Simulation summary

When Mg2Ga2PN (space group Imma) is calculated with AM05, the conventional cell volume is 389.8 Å³ and the number of formula units Z is 4.

When LuTeBr (space group Pmmn) is calculated with r²SCAN+rVV10, the volume of the unit cell (Z = 2) is 197.1 Å³.

We ran PET-OMat-S (machine-learned potential) on Ga3AlPAs3 (space group Pmm2) and found that its unit cell volume (8 atoms) is 183.8 Å³.

We ran DFT (r2SCAN) on Sc6GeS5 (space group C2/m) and found that its volume of the conventional unit cell (24 atoms) is 438.2 Å³.

When LiAgSnS3 (space group Cc) is calculated with r²SCAN+rVV10, the conventional cell volume is 545.3 Å³ and the number of formula units Z is 4.

When ZrTiSi2O8 (space group I-4m2) is calculated with MS1, the volume of the conventional unit cell (24 atoms) is 251.2 Å³.

We ran r²SCAN-L on Mo2N (space group P42/mnm) and found that its unit cell volume is 75.12 Å³ and its number of formula units Z is 2.

When CdSb-type ZnAs is calculated with MACE-MPA-0 (machine-learned potential), the conventional cell volume is 326.4 Å³, the number of atoms in the cell is 16 and the volume per atom is 20.40 Å³.

We ran PET-OMat-S (machine-learned potential) on HfSiC2 (space group P3m1) and found that its unit cell volume (Z = 3) is 159.2 Å³.

We ran DFT (r2SCAN) on Zn2SSe (space group C2) and found that its unit cell volume is 168.8 Å³ and its number of formula units Z is 2.

When V2MoCo9 (space group P-3m1) is calculated with DFT-PBEsol, the unit cell volume is 127.8 Å³ and the number of formula units Z is 1.

We ran vdW-DF-cx on TiSn3O8 (space group I-42m) and found that its unit cell volume is 271.7 Å³ and its number of formula units Z is 2.

We ran GFN1-xTB (tight binding) on Pb8SeTe7 (space group C2/m) and found that its unit cell volume is 944.7 Å³, its number of atoms in the cell is 32 and its volume per atom is 29.52 Å³.

When tetragonal SrZrO3 is calculated with DFT (r2SCAN), the cell volume V is 278.4 Å³ and the number of atoms in the cell is 20.

We ran DFT (r2SCAN) on La2Rh5Sb2 (space group P4/mmm) and found that its unit cell volume is 182.8 Å³ and its number of atoms in the cell is 9.

When Ba2SrSn3O9 (space group Cmmm) is calculated with DFT-PBEsol, the unit cell volume is 416.9 Å³, the number of atoms in the cell is 30 and the volume per atom is 13.90 Å³.